| Formula | Space group | Functional | Result |
|---|---|---|---|
| Zn4Pd5Zr | P4/mmm | DFT (PBEsol) | cell volume V 144.8 Å³; number of formula units Z 1 |
| Hg2ZnAu6Pt3 | Cmm2 | DFT (PBEsol) | conventional cell volume 401.1 Å³; number of formula units Z 2 |
| Pb3BPO3 | P63/mmc | SevenNet-0 (machine-learned potential) | cell volume V 297.6 Å³; number of atoms in the cell 16 |
| CuMn4SbTe3 | Cm | r2SCAN+rVV10 | unit cell volume (Z = 2) 460.8 Å³; volume per atom 25.60 Å³ |
| Pb3GeO8 | P-4m2 | PET-OMAD-S (machine-learned potential) | conventional cell volume (12 atoms) 178.0 Å³ |
| BaCu3As3 | Pm-3n | r2SCAN meta-GGA | volume of the conventional unit cell (Z = 2) 296.8 Å³ |
| GaCd2LiSe4 | I-42m | HSE06 hybrid DFT | cell volume V 420.2 Å³; number of atoms in the cell 16 |
| IrRh8Ru2V | P4/mmm | r2SCAN meta-GGA | unit cell volume (12 atoms) 163.7 Å³; volume per atom 13.64 Å³ |
| SnAu2GeAs2 | P1 | SevenNet-l3i5 (machine-learned potential) | unit-cell volume (6 atoms) 150.2 Å³ |
| BiTaTe4 | C2/m | r2SCAN+D3(BJ) | volume of the conventional unit cell 384.3 Å³; number of atoms in the cell 12; volume per atom 32.02 Å³ |
| NiAgK2Cl6 | I4/m | r2SCAN+U | unit cell volume (20 atoms) 484.2 Å³ |
| Zn2S3 | Pmn2_1 | r2SCAN+rVV10 | unit cell volume (80 atoms) 1610 Å³; volume per atom 20.12 Å³ |
| In2Ba | Imma | r2SCAN meta-GGA | unit cell volume (Z = 4) 391.2 Å³ |
| ZrW3S7Te | P3m1 | rev-vdW-DF2 | unit cell volume 236.8 Å³; number of atoms in the cell 12 |
| TiSnTe4 | P3m1 | DFT-LDA | cell volume 164.7 Å³; number of formula units Z 1 |
| Zr2MoHfSi4 | Pmmm | r2SCAN meta-GGA | unit cell volume (8 atoms) 135.4 Å³ |
| In3SnPSe3 | P3m1 | rev-vdW-DF2 | unit cell volume (8 atoms) 232.6 Å³; volume per atom 29.08 Å³ |
| Ti2HfC2N | P-3m1 | PET-OMAD-S (machine-learned potential) | cell volume 62.81 Å³; number of formula units Z 1 |
| Al2RuLi | P4/mmm | r2SCAN meta-GGA | conventional cell volume (4 atoms) 55.76 Å³ |
| TiMn2 | P63/mmc | r2SCAN meta-GGA | unit-cell volume (12 atoms) 170.2 Å³ |
| Al3Ni2Sc3 | Cmcm | DFT (PBE) | unit cell volume (32 atoms) 561.3 Å³ |
| zinc-blende InP | F-43m | PET-OMAD-S (machine-learned potential) | cell volume (8 atoms) 203.4 Å³ |
| RhMoNb2 | P4/mmm | r2SCAN meta-GGA | cell volume (4 atoms) 65.16 Å³ |
| fcc Ag | - | DFT-LDA | unit cell volume (4 atoms) 64.21 Å³; volume per atom 16.05 Å³ |
| Ba4H4ICl3 | P4mm | r2SCAN+rVV10 | unit cell volume (12 atoms) 295.7 Å³ |
| MoTi | R-3m | r2SCAN meta-GGA | volume of the unit cell (hexagonal axes) 97.13 Å³; number of atoms in the cell 6 |
| SnRb2F6 | P-3 | PET-OMat-S (machine-learned potential) | cell volume V (Z = 1) 164.3 Å³ |
| Zr2InAl | P4/mmm | DFT-LDA | volume of the conventional unit cell (4 atoms) 77.76 Å³; volume per atom 19.44 Å³ |
| Ir2Cu3Ge2 | Ibam | r2SCAN meta-GGA | unit cell volume 372.1 Å³; number of atoms in the cell 28 |
| Ti3HfO8 | Immm | AM05 | volume of the conventional unit cell 260.9 Å³; number of atoms in the cell 24; volume per atom 10.87 Å³ |
| In3P2As | Cm | PET-OMat-S+D3(BJ) (machine-learned potential) | volume of the unit cell (24 atoms) 636.9 Å³ |
| L12 ScAl3 | Pm-3m | revPBE+D3 | cell volume V 65.12 Å³; number of atoms in the cell 4 |